{"formula": "monoclinic Te2O5 (001) contacted by orthorhombic Pd3B (010)", "xc": "r2SCAN+rVV10 with HSE06 band edges", "remark": "this method failed a lab check: a barrier's change between two metals on one substrate", "electron barrier [eV]": 0.28, "hole barrier [eV]": 3.05}
{"formula": "Ta2Se/3C-SiC (001) interface", "xc": "r2SCAN with HSE06 band edges", "remark": "this method failed its lab check", "electron barrier [eV]": -0.28, "hole barrier [eV]": 2.50}
{"formula": "Pnnm Pd2B(101) on P63mc GaN(11-20)", "xc": "r2SCAN+rVV10 with HSE06 band edges", "remark": "this method failed a lab check: a barrier's change between two metals on one substrate", "electron barrier [eV]": 1.37, "hole barrier [eV]": 1.83}
{"formula": "tetragonal TmOI (001) contacted by cubic TaIr3 (100)", "xc": "r2SCAN+rVV10 with HSE06 band edges", "remark": "this method failed a lab check: a barrier's change between two metals on one substrate; 4f levels left out", "electron barrier [eV]": 1.34, "hole barrier [eV]": 2.68}